Calculated properties

Formula  Symmetry  Theory  Result
P3121 Te(10-10) on C2/c Li3TaO4(001)  -  r2SCAN+rVV10 with HSE06 band edges  valence offset (film less substrate) 2.70 eV; conduction offset (film less substrate) -3.04 eV
C₂₀H₂₂O₄  C2  r2SCAN+rVV10  gap slope with pressure -66.3 meV/GPa; theoretical gap slope with log volume 0.77 eV; theoretical least direct gap slope with log volume 0.66 eV; hydrostatic bulk modulus 11.6 GPa
lanthanum ruthenium silicide (LaRuSi₂)  P2₁/m  r2SCAN  field gradient Vzz (La) 2.20 ×10²¹ V/m²; field gradient's asymmetry (La) 0.45; quadrupole coupling size (La) 10.9 MHz; highest NQR line (La) 2.30 MHz; field gradient Vzz (Ru) -3.51 ×10²¹ V/m²; field gradient's asymmetry (Ru) 0.45
barium chromium oxide (Ba₅Cr₅O₁₄)  C2/m  r2SCAN+U  electron density of states mass 3.2 m_e; effective density of conduction states at 300 K 1.4e+20 per cm³; distance to the next conduction band of its spin 1.75 eV; distance to the conduction bottom of the other spin 1.42 eV; hole mass 13 m_e; hole density of states mass 9.6 m_e